Calculated properties

Q: What does DFT (r2SCAN) give for Th3Si4 (space group Immm)?
A: The net spin moment is 0.00 μB/atom.

Task: estimate the EAM (force field) result for TaPd6Al (space group P4/mmm, #123).
Answer: frequency of the lowest Γ-point optical mode (negative values denote imaginary frequencies) 84.70 cm⁻¹

Q: What does r2SCAN+rVV10 give for BiIn2Se4 (space group P4/nnc, #126) (T = 600 K)?
A: The phonon thermal conductivity in the a direction inside one 100 nm grain is 0.59 W/m·K, the b-axis κph within one 100 nm crystallite is 0.59 W/m·K and the c-axis lattice thermal conductivity of a single 100 nm grain is 1.1 W/m·K.

Q: What does DFT (r2SCAN) give for TiW7 (space group Im-3m, #229)?
A: The electron-phonon coupling strength is 0.17, the percentage of the electron-phonon coupling constant λ from the three lowest branches is 15 %, the superconducting transition temperature is 0.00 K, the anisotropic superconducting transition temperature is 0.00 K, the electronic specific heat coefficient γ including electron-phonon enhancement is 7.4 mJ/(K² mol of formula units) and the spin-summed density of states at the Fermi energy is 0.33 per eV per atom.

Task: estimate the r2SCAN shifted to the HSE06 gap result for FrReO4 (space group I4_1/a, #88).
Answer: n(0) 1.77, electronic contribution to the dielectric constant 3.12, refractive index at a wavelength of 589 nm 1.80, long-wavelength birefringence 0.007, refractive-index anisotropy at 589 nm 0.007 and Abbe number 34

Task: estimate the DFT (r2SCAN) result for U2Mn2C3 (space group C2/m, #12).
Answer: main component Vzz of the EFG tensor at Mn -5.62 ×10²¹ V/m², asymmetry parameter of the electric field gradient at Mn 0.46, magnitude of CQ(Mn) 44.9 MHz and highest ν_NQR(Mn) 13.0 MHz

Task: estimate the DFT (r2SCAN) result for ZrCuGaAl (space group Pmmm, #47).
Answer: real part of the dielectric constant at a wavelength of 633 nm 5.6 and ε2 at 633 nm 15

Task: estimate the SevenNet-l3i5 (machine-learned potential) result for TiAg2Ga (space group P6_3/mmc, #194).
Answer: isotropic shear modulus μ (Hill approximation) 14.07 GPa, VRH-averaged elastic modulus E 40.37 GPa, C11 129.8 GPa, C12 119.8 GPa, C13 68.95 GPa and C33 150.5 GPa

Q: What does PET-OMAD-S (machine-learned potential) give for CdHg2Zn2S5 (space group R3m)?
A: The frequency of the lowest Γ-point optical mode (negative values denote imaginary frequencies) is 20.38 cm⁻¹.

Q: What does r2SCAN+U give for FeB4O7 (space group P2_1/m, #11)?
A: The root-mean-square displacement of iron atoms along a at 298 K is 0.066 Å, the rms displacement of Fe along the b axis at 298 K is 0.064 Å, the u_rms,∥c(Fe, 298 K) is 0.068 Å, the root-mean-square displacement of boron atoms along a at 298 K is 0.059 Å, the rms displacement of B along the b axis at 298 K is 0.058 Å and the u_rms,∥c(B, 298 K) is 0.059 Å.

Task: estimate the DFT (r2SCAN) result for Cu2NiSn (space group P4/mmm, #123).
Answer: 5p orbital population per Sn atom (occupied states) 3.2 and barycentre of the filled part of the Sn 5p band referenced to the Fermi energy -4.37 eV

Q: What does r2SCAN+rVV10 give for the (112) surface of Na2InAlGe4 (space group Cc) (remark: may be polar)?
A: The surface energy σ is 0.78 J m⁻².